{"formula": "MgMo2O2(PO4)2", "sg": "P-1", "xc": "r2SCAN+U", "u_rms(Mg) along a at 298 K [Å]": 0.081, "b-axis RMS displacement of Mg at 298 K [Å]": 0.062, "298 K rms displacement ⟨u_c²⟩^(1/2) of magnesium atoms [Å]": 0.082, "u_rms(Mo) along a at 298 K [Å]": 0.066, "b-axis RMS displacement of Mo at 298 K [Å]": 0.058, "298 K rms displacement ⟨u_c²⟩^(1/2) of molybdenum atoms [Å]": 0.056}
{"formula": "orthorhombic Y4TiSi2O9F6", "sg": "Cmcm", "xc": "r²SCAN", "u_rms(Si) along a at 298 K [Å]": 0.060, "b-axis RMS displacement of Si at 298 K [Å]": 0.058, "298 K rms displacement ⟨u_c²⟩^(1/2) of silicon atoms [Å]": 0.067, "u_rms(O) along a at 298 K [Å]": 0.076, "b-axis RMS displacement of O at 298 K [Å]": 0.074, "298 K rms displacement ⟨u_c²⟩^(1/2) of oxygen atoms [Å]": 0.084}
{"formula": "matlockite-type calcium hydride bromide", "xc": "r2SCAN+rVV10", "298 K rms displacement ⟨u_c²⟩^(1/2) of calcium atoms [Å]": 0.131, "u_rms of Ca perpendicular to c at 298 K [Å]": 0.091, "298 K rms displacement ⟨u_c²⟩^(1/2) of hydrogen atoms [Å]": 0.164, "u_rms of H perpendicular to c at 298 K [Å]": 0.149, "298 K rms displacement ⟨u_c²⟩^(1/2) of bromine atoms [Å]": 0.123, "u_rms of Br perpendicular to c at 298 K [Å]": 0.106}
{"formula": "2H-molybdenum(IV) telluride", "sg": "P6_3/mmc", "xc": "r2SCAN+rVV10", "298 K rms displacement ⟨u_c²⟩^(1/2) of molybdenum atoms [Å]": 0.072, "u_rms of Mo perpendicular to c at 298 K [Å]": 0.078, "298 K rms displacement ⟨u_c²⟩^(1/2) of tellurium atoms [Å]": 0.077, "u_rms of Te perpendicular to c at 298 K [Å]": 0.083}
{"formula": "monoclinic Sr2CrNbO6", "sg": "C2/m", "xc": "r2SCAN+U", "u_rms(Nb) along a at 298 K [Å]": 0.052, "b-axis RMS displacement of Nb at 298 K [Å]": 0.053, "298 K rms displacement ⟨u_c²⟩^(1/2) of niobium atoms [Å]": 0.052, "u_rms(O) along a at 298 K [Å]": 0.086, "b-axis RMS displacement of O at 298 K [Å]": 0.092, "298 K rms displacement ⟨u_c²⟩^(1/2) of oxygen atoms [Å]": 0.088}
{"formula": "trigonal Bi4In2S9", "sg": "P-3c1", "xc": "r2SCAN+rVV10", "298 K rms displacement ⟨u_c²⟩^(1/2) of bismuth atoms [Å]": 0.116, "u_rms of Bi perpendicular to c at 298 K [Å]": 0.120, "298 K rms displacement ⟨u_c²⟩^(1/2) of indium atoms [Å]": 0.121, "u_rms of In perpendicular to c at 298 K [Å]": 0.113, "298 K rms displacement ⟨u_c²⟩^(1/2) of sulfur atoms [Å]": 0.123, "u_rms of S perpendicular to c at 298 K [Å]": 0.116}
{"formula": "hexagonal CuAuGa2O4", "sg": "P-6m2", "xc": "r²SCAN", "298 K rms displacement ⟨u_c²⟩^(1/2) of copper atoms [Å]": 0.059, "u_rms of Cu perpendicular to c at 298 K [Å]": 0.114, "298 K rms displacement ⟨u_c²⟩^(1/2) of gold atoms [Å]": 0.061, "u_rms of Au perpendicular to c at 298 K [Å]": 0.078, "298 K rms displacement ⟨u_c²⟩^(1/2) of gallium atoms [Å]": 0.072, "u_rms of Ga perpendicular to c at 298 K [Å]": 0.060}
{"formula": "orthorhombic YMgCrS4", "sg": "Imma", "xc": "r²SCAN", "u_rms(Y) along a at 298 K [Å]": 0.105, "b-axis RMS displacement of Y at 298 K [Å]": 0.089, "298 K rms displacement ⟨u_c²⟩^(1/2) of yttrium atoms [Å]": 0.102, "u_rms(Mg) along a at 298 K [Å]": 0.096, "b-axis RMS displacement of Mg at 298 K [Å]": 0.109, "298 K rms displacement ⟨u_c²⟩^(1/2) of magnesium atoms [Å]": 0.099}
{"formula": "K2CuNbS4", "sg": "Fddd", "xc": "r2SCAN+rVV10", "u_rms(Nb) along a at 298 K [Å]": 0.090, "b-axis RMS displacement of Nb at 298 K [Å]": 0.116, "298 K rms displacement ⟨u_c²⟩^(1/2) of niobium atoms [Å]": 0.118, "u_rms(S) along a at 298 K [Å]": 0.124, "b-axis RMS displacement of S at 298 K [Å]": 0.152, "298 K rms displacement ⟨u_c²⟩^(1/2) of sulfur atoms [Å]": 0.152}
{"formula": "KCr3(SO4)2(OH)6", "sg": "R-3m", "xc": "r2SCAN+U", "298 K rms displacement ⟨u_c²⟩^(1/2) of potassium atoms [Å]": 0.090, "u_rms of K perpendicular to c at 298 K [Å]": 0.128, "298 K rms displacement ⟨u_c²⟩^(1/2) of chromium atoms [Å]": 0.077, "u_rms of Cr perpendicular to c at 298 K [Å]": 0.066, "298 K rms displacement ⟨u_c²⟩^(1/2) of hydrogen atoms [Å]": 0.179, "u_rms of H perpendicular to c at 298 K [Å]": 0.138}
{"formula": "hexagonal ordered BaTe0.5S0.5", "sg": "P6_3/mmc", "xc": "r2SCAN+rVV10", "298 K rms displacement ⟨u_c²⟩^(1/2) of barium atoms [Å]": 0.105, "u_rms of Ba perpendicular to c at 298 K [Å]": 0.110, "298 K rms displacement ⟨u_c²⟩^(1/2) of tellurium atoms [Å]": 0.106, "u_rms of Te perpendicular to c at 298 K [Å]": 0.112, "298 K rms displacement ⟨u_c²⟩^(1/2) of sulfur atoms [Å]": 0.111, "u_rms of S perpendicular to c at 298 K [Å]": 0.113}
{"formula": "sillimanite (Al2SiO5)", "sg": "Pnma", "xc": "r²SCAN", "u_rms(O) along a at 298 K [Å]": 0.077, "b-axis RMS displacement of O at 298 K [Å]": 0.068, "298 K rms displacement ⟨u_c²⟩^(1/2) of oxygen atoms [Å]": 0.079}
{"formula": "ScVO3", "sg": "R-3", "xc": "r2SCAN+U", "298 K rms displacement ⟨u_c²⟩^(1/2) of scandium atoms [Å]": 0.065, "u_rms of Sc perpendicular to c at 298 K [Å]": 0.064, "298 K rms displacement ⟨u_c²⟩^(1/2) of vanadium atoms [Å]": 0.062, "u_rms of V perpendicular to c at 298 K [Å]": 0.059, "298 K rms displacement ⟨u_c²⟩^(1/2) of oxygen atoms [Å]": 0.076, "u_rms of O perpendicular to c at 298 K [Å]": 0.072}
{"formula": "Bi2(SeO4)(TeO3)2", "sg": "C2/c", "xc": "r²SCAN", "u_rms(Bi) along a at 298 K [Å]": 0.122, "b-axis RMS displacement of Bi at 298 K [Å]": 0.107, "298 K rms displacement ⟨u_c²⟩^(1/2) of bismuth atoms [Å]": 0.100, "u_rms(Te) along a at 298 K [Å]": 0.097, "b-axis RMS displacement of Te at 298 K [Å]": 0.113, "298 K rms displacement ⟨u_c²⟩^(1/2) of tellurium atoms [Å]": 0.098}
{"formula": "tetragonal Ta2FePtSn2", "sg": "I-42d", "xc": "r²SCAN", "298 K rms displacement ⟨u_c²⟩^(1/2) of tin atoms [Å]": 0.062, "u_rms of Sn perpendicular to c at 298 K [Å]": 0.062}
{"formula": "rhombohedral scandium triformate (Sc(HCO2)3)", "sg": "R-3c", "xc": "r2SCAN+rVV10", "298 K rms displacement ⟨u_c²⟩^(1/2) of oxygen atoms [Å]": 0.140, "u_rms of O perpendicular to c at 298 K [Å]": 0.193}
{"formula": "orthorhombic Eu(SeO3)Cl", "sg": "Pnma", "xc": "r²SCAN", "u_rms(Eu) along a at 298 K [Å]": 0.128, "b-axis RMS displacement of Eu at 298 K [Å]": 0.092, "298 K rms displacement ⟨u_c²⟩^(1/2) of europium atoms [Å]": 0.111, "u_rms(Se) along a at 298 K [Å]": 0.123, "b-axis RMS displacement of Se at 298 K [Å]": 0.112, "298 K rms displacement ⟨u_c²⟩^(1/2) of selenium atoms [Å]": 0.124}
{"formula": "monoclinic SbO2F", "sg": "C2/c", "xc": "r²SCAN", "u_rms(Sb) along a at 298 K [Å]": 0.063, "b-axis RMS displacement of Sb at 298 K [Å]": 0.058, "298 K rms displacement ⟨u_c²⟩^(1/2) of antimony atoms [Å]": 0.054, "u_rms(O) along a at 298 K [Å]": 0.091, "b-axis RMS displacement of O at 298 K [Å]": 0.077, "298 K rms displacement ⟨u_c²⟩^(1/2) of oxygen atoms [Å]": 0.072}
{"formula": "YMgCuP2", "sg": "P3m1", "xc": "r²SCAN", "298 K rms displacement ⟨u_c²⟩^(1/2) of yttrium atoms [Å]": 0.085, "u_rms of Y perpendicular to c at 298 K [Å]": 0.075, "298 K rms displacement ⟨u_c²⟩^(1/2) of magnesium atoms [Å]": 0.083, "u_rms of Mg perpendicular to c at 298 K [Å]": 0.098, "298 K rms displacement ⟨u_c²⟩^(1/2) of copper atoms [Å]": 0.171, "u_rms of Cu perpendicular to c at 298 K [Å]": 0.097}
{"formula": "Mg2Rh3O8", "sg": "C2/m", "xc": "r²SCAN", "u_rms(O) along a at 298 K [Å]": 0.086, "b-axis RMS displacement of O at 298 K [Å]": 0.075, "298 K rms displacement ⟨u_c²⟩^(1/2) of oxygen atoms [Å]": 0.080}
{"formula": "rhombohedral Mg2ScCr3S8", "sg": "R-3m", "xc": "r²SCAN", "298 K rms displacement ⟨u_c²⟩^(1/2) of magnesium atoms [Å]": 0.096, "u_rms of Mg perpendicular to c at 298 K [Å]": 0.094, "298 K rms displacement ⟨u_c²⟩^(1/2) of scandium atoms [Å]": 0.087, "u_rms of Sc perpendicular to c at 298 K [Å]": 0.098, "298 K rms displacement ⟨u_c²⟩^(1/2) of chromium atoms [Å]": 0.082, "u_rms of Cr perpendicular to c at 298 K [Å]": 0.078}
{"formula": "hexagonal Ni2HfSb", "sg": "P6_3/mmc", "xc": "r²SCAN", "298 K rms displacement ⟨u_c²⟩^(1/2) of nickel atoms [Å]": 0.092, "u_rms of Ni perpendicular to c at 298 K [Å]": 0.082, "298 K rms displacement ⟨u_c²⟩^(1/2) of hafnium atoms [Å]": 0.064, "u_rms of Hf perpendicular to c at 298 K [Å]": 0.071, "298 K rms displacement ⟨u_c²⟩^(1/2) of antimony atoms [Å]": 0.079, "u_rms of Sb perpendicular to c at 298 K [Å]": 0.068}
{"formula": "trigonal SrZnMnF6", "sg": "P312", "xc": "r2SCAN+U", "298 K rms displacement ⟨u_c²⟩^(1/2) of strontium atoms [Å]": 0.087, "u_rms of Sr perpendicular to c at 298 K [Å]": 0.110, "298 K rms displacement ⟨u_c²⟩^(1/2) of zinc atoms [Å]": 0.119, "u_rms of Zn perpendicular to c at 298 K [Å]": 0.095, "298 K rms displacement ⟨u_c²⟩^(1/2) of manganese atoms [Å]": 0.119, "u_rms of Mn perpendicular to c at 298 K [Å]": 0.096}
{"formula": "rhombohedral CoIn2GeO6", "sg": "R3", "xc": "r2SCAN+U", "298 K rms displacement ⟨u_c²⟩^(1/2) of oxygen atoms [Å]": 0.078, "u_rms of O perpendicular to c at 298 K [Å]": 0.070}